DFT results

Task: estimate the r2SCAN+rVV10 result for rhombohedral TaTe2 in #160.
Answer: conventional cell volume (hexagonal axes, Z = 3) 248.1 Å³

Q: What does r2SCAN give for orthorhombic CuMnSbSe4 in #16?
A: The unit cell volume (Z = 1) is 180.6 Å³ and the volume per atom is 25.80 Å³.

Q: What does r2SCAN+rVV10 give for ThTe4 in I422?
A: The unit-cell volume is 347.1 Å³ and the number of formula units Z is 2.

Q: What does r2SCAN give for orthorhombic MnFe3Ni2Ge2 in #69?
A: The unit cell volume is 384.9 Å³ and the number of formula units Z is 4.